Computed values

Compound  Space group  Method  Cell volume [Å³]  Number of atoms in the cell
trigonal Mg5ZnTe6  P-31m  r²SCAN  311.0  12